| Compound | Space group | Case | Theory | Remark | Result |
|---|---|---|---|---|---|
| Zn0.625Mg0.375S0.6875Te0.3125/Mg0.3125Zn0.6875Se heterojunction on a (001) Mg0.3125Zn0.6875Se substrate | - | - | HSE06+SOC | - | conduction-band edge of the second layer above that of the first layer -0.047 eV; valence-band edge of the first layer above that of the second layer 0.338 eV; calculated energy gap of the first layer 2.299 eV; calculated energy gap of the second layer 2.590 eV |
| MnTiNbAu | No. 35 | - | r2SCAN | - | magnetic moment per atom 0.7 μB per atom |
| Fe<sub>4</sub>Ir<sub>5</sub>Zn | No. 123 | - | r2SCAN | - | Fermi-level DOS including spin-orbit effects 0.25 per eV per atom; E<sub>coh</sub> (SOC) 5.38 eV/atom |
| Tl<sub>2</sub>Hg<sub>3</sub>S<sub>4</sub> | No. 15 | - | r2SCAN | - | atomisation energy per atom 2.24 eV/atom |
| CaBr<sub>4</sub> | No. 2 | - | r²SCAN+rVV10 shifted to the HSE06 gap | - | long-wavelength refractive index 2.21; electronic dielectric constant 4.89; real refractive index (589 nm) 2.43; double refraction at long wavelengths 1.132; double refraction for 589 nm light 1.549; direct optical absorption onset E<sub>onset</sub> at 1 μm⁻¹ 3.12 eV |
| BaAuIn<sub>2</sub>Sn | No. 107 | - | r2SCAN | - | average volume per atom 28 A^3/atom |
| TlCuHfS3 | Cmcm | - | HSE06 | - | calculated smallest direct band-gap energy E<sub>g</sub>,dir 1.77 eV; calculated E<sub>gap</sub> with SO coupling 1.74 eV; calculated minimum vertical band gap in the presence of SOC 1.76 eV |
| AtF<sub>3</sub> | No. 63 | - | rVV10 | without LO-TO splitting | ω<sub>max</sub>(Γ) 495 cm^-1 |
| Ca<sub>2</sub>BiSbO<sub>6</sub> | No. 146 | temperature: 600 K | r2SCAN | - | median mean free path of heat carriers 18 nm; median v<sub>g</sub> (heat carriers) 2.7 km s⁻¹; thermal-conductivity-weighted median phonon lifetime 5.2 ps |
| cubic C(110) grown on rhombohedral Ba<sub>2</sub>BiSbO<sub>6</sub>(10-14) | - | - | r²SCAN+rVV10 | - | minimum distance across the interface d<sub>min</sub> 1.37 Å |
| CaZn2N2 | P-3m1 | - | r2SCAN | - | phonon free energy F<sub>ph</sub>(50 K) 54 meV atom⁻¹; phonon free energy F<sub>ph</sub>(100 K) 52 meV atom⁻¹; phonon free energy F<sub>ph</sub>(200 K) 42 meV atom⁻¹; phonon free energy F<sub>ph</sub>(298 K) 22 meV atom⁻¹; phonon free energy F<sub>ph</sub>(600 K) -75 meV atom⁻¹; phonon free energy F<sub>ph</sub>(1000 K) -261 meV atom⁻¹ |
| ScHf<sub>3</sub>Pd<sub>4</sub> | No. 6 | - | r2SCAN | - | Sc 3d projected DOS at the Fermi level (states/eV per Sc atom) 0.91; Hf 5d projected DOS at the Fermi level (states/eV per Hf atom) 1.08; Pd 4d projected DOS at the Fermi level (states/eV per Pd atom) 0.13 |
| YFeF<sub>5</sub> | No. 15 | - | r²SCAN+U | - | dν/dP of the highest-wavenumber mode 8.6 cm-1/GPa; −d ln ω<sub>max</sub>/d ln V 1.45; lowest mode Grüneisen constant from 50 cm-1 upwards -17.5; volumetric elastic modulus 92 GPa |
| HoCsSe<sub>2</sub> | No. 166 | - | HSE06 | - | directional harmonic mean hole mass ⟨1/m<sub>h</sub>*⟩⁻¹ 0.429 mₑ; max. atomic spin moment m<sub>s</sub> 4.007 μB |
| La4Rh2Au5 | P2/m | - | r2SCAN | - | optical reflectivity R at 450 nm 49 %; optical reflectivity R at 550 nm 48 %; optical reflectivity R at 633 nm 50 %; optical reflectivity R at 650 nm 50 % |
| YbMg<sub>2</sub>RuH<sub>8</sub> | No. 164 | - | HSE06 | - | calculated band gap 1.9 eV |
| Si5O(PO4)6 | R-3 | interstitial Cu | r²SCAN with HSE06 band edges | - | zero-phonon energy for hole capture at a centre of charge -1 5.11 eV; Franck–Condon relaxation energy on hole trapping by the -1 charge state 1.56 eV; mean energy of the phonons coupled to hole capture by a centre of charge -1 74 meV; Huang–Rhys factor (lower bound) for hole capture in the -1 charge state 21.1; classical barrier for nonradiative hole capture in charge state -1 2.02 eV; peak photon energy emitted if hole capture by the -1 charge state is radiative 3.55 eV |
| Ba<sub>3</sub>In<sub>2</sub>P<sub>4</sub> | No. 15 | - | r²SCAN+rVV10 | - | modulus of rigidity 23.9 GPa; tensile modulus 61.1 GPa; Poisson's ratio σ 0.28; mass density 4.72 g/cm^3; bulk modulus B 45.2 GPa; A<sub>U</sub> 0.69 |
| HfIn | No. 15 | nonmagnetic calculation | r2SCAN | - | ΔE<sub>f</sub> -0.2 eV/atom |
| trigonal HfSe<sub>2</sub>(0001)/hexagonal GaN(0001)A interface | - | - | r²SCAN+rVV10 with HSE06 band edges | - | valence-band edge of the film above that of the substrate 2.58 eV; conduction-band edge of the film above that of the substrate 0.38 eV |
| calcium yttrium tin oxide Ca2YSnO | P4/mmm, no. 123 | - | r2SCAN | - | 400–700 nm absorption cross section per volume of a sphere in water in the small-particle limit 13 μm²/μm³; 700–1350 nm absorption cross section per volume of a sphere in water in the small-particle limit 12 μm²/μm³ |
| melt-quenched amorphous La<sub>0.52</sub>Al<sub>0.36</sub>Si<sub>0.12</sub>O<sub>x</sub> | - | - | a learned potential | - | ρ 4.826 g/cm^3; atomic density (N) 67.458 atoms/nm³; mean cation co-ordination number 5.612 |
| ordered InAs<sub>0.5</sub>P<sub>0.5</sub> | No. 115 | - | r²SCAN+rVV10 | - | calculated smallest direct band-gap energy E<sub>g</sub>,dir 0.57 eV |
| ordered LaSn<sub>0.5</sub>Ge<sub>0.5</sub> | No. 11 | - | r2SCAN | - | optical reflectivity R at 450 nm 44 %; optical reflectivity R at 550 nm 45 %; optical reflectivity R at 633 nm 46 %; optical reflectivity R at 650 nm 46 % |
| ZrCo<sub>6</sub>Ge<sub>6</sub> | No. 191 | - | r2SCAN | - | Zr 4d projected DOS at the Fermi level (states/eV per Zr atom) 1.13; Co 3d projected DOS at the Fermi level (states/eV per Co atom) 0.67; Ge 4s projected DOS at the Fermi level (states/eV per Ge atom) 0.034; Ge 4p projected DOS at the Fermi level (states/eV per Ge atom) 0.19 |
| BaGa2GeSe6 | P1 | - | r²SCAN+SOC | - | valence-band spin-orbit splitting Δ<sub>SO</sub> 0.39 eV; magnitude of the valence-band spin splitting 5 meV; VB spin-splitting coefficient α 0.14 eV Å; conduction-band spin splitting 28 meV |
| Sr<sub>2</sub>ZnTe<sub>2</sub>F<sub>2</sub> | No. 115 | n-type conduction | HSE06+SOC | - | maximum PF/τ at 300 K with a Seebeck coefficient of at least 100 μV/K in magnitude 2.2 ×10¹⁰ W/(m K² s) |
| Rb<sub>2</sub>PbSn | No. 15 | - | r²SCAN+rVV10 | - | average volume per atom 43 A^3/atom |
| tribarium silicate (Ba<sub>3</sub>SiO<sub>5</sub>) | No. 140 | missing Si atom (v<sub>Si</sub>), defect formation energy minimized over growth conditions | r²SCAN with HSE06 band edges | further charges may be stable | formation energy with the Fermi level at midgap 0.09 eV |
| Ca<sub>3</sub>Ga<sub>2</sub>Si<sub>3</sub>O<sub>12</sub> | No. 230 | - | r2SCAN | - | dν/dP of the highest-wavenumber mode 4.9 cm-1/GPa; −d ln ω<sub>max</sub>/d ln V 0.81; lowest mode Grüneisen constant from 50 cm-1 upwards 0.5; volumetric elastic modulus 164 GPa |
| melt-quenched amorphous Al<sub>0.49</sub>Si<sub>0.32</sub>P<sub>0.19</sub>O<sub>x</sub> | - | - | r²SCAN+rVV10 | a learned potential made the glass | ion-clamped dielectric constant 2.35; total static dielectric constant 5.28 |
| HP-LaPtSn | - | La diffusion via vacancies, path: the easiest | r²SCAN on a learned potential's paths | - | migration barrier 2.04 eV |